## orthorhombic Cu2Si (Immm), (001) facet, top layer half a layer of Si, then Cu
DFT-r2SCAN results
work function φ: 4.8 eV

## tetragonal FeWBaP2 (I-4m2), (100) facet, 3.8 Å film
DFT-r2SCAN results
work function φ: 4.0 eV

## Zr6TiBi2 (P-62m), (0001) surface, ending in Zr3Bi2 over Zr3Ti
DFT-r2SCAN results
work function φ: 3.6 eV

## triclinic Ge7Si25 (P1), (02-3) facet, top layer Ge5Si11, then Ge2Si14
DFT-r2SCAN results
work function φ: 4.8 eV

## orthorhombic Zn4Ag3Mg (Immm), (011) facet, top layer half a layer of Zn, then Ag
DFT-r2SCAN results
work function φ: 4.2 eV

## orthorhombic RhNbSi (Pnma), (100) facet, top layer Rh, then Si
DFT-r2SCAN results
work function φ: 4.8 eV

## orthorhombic GaY3S (Cmcm), (001) facet, top layer Y, then S
r2SCAN+rVV10 results
work function φ: 3.0 eV

## trigonal Bi2Pb2Te5 (P-3m1), (10-10) facet, top layer half a layer of Pb2Te, then BiTe2
r2SCAN+rVV10 results
work function φ: 4.4 eV

## rhombohedral Rh4MgSc3 (R-3m), (01-18) facet
DFT-r2SCAN results
work function φ: 4.0 eV

## monoclinic Nb2S3 (P21/m), (20-1) facet, top layer S, then half a layer of S, half a layer of Nb and 2 Nb
DFT-r2SCAN results
work function φ: 5.1 eV

## monoclinic Ir8Fe3 (C2/m), (31-2) facet, top layer Ir8Fe3, then Ir8Fe3
DFT-r2SCAN results
work function φ: 5.2 eV

## hexagonal InAu2La3Mg3 (P-62m), (10-10) facet, 13.1 Å film
DFT-r2SCAN results
work function φ: 2.8 eV

## Ti4GeSi7 (I212121), (101) surface, ending in Ge over Si
DFT-r2SCAN results
work function φ: 4.2 eV

## tetragonal AuPd6Fe (I41/amd), (101) facet
DFT-r2SCAN results
work function φ: 4.9 eV

## orthorhombic AlMg5Ca6 (Immm), (001) facet, 8.2 Å film
PBEsol+D3(BJ) results
work function φ: 3.2 eV

## FeB-type CuLa, (001) facet, top layer CuLa, then CuLa
DFT-r2SCAN results
work function φ: 2.7 eV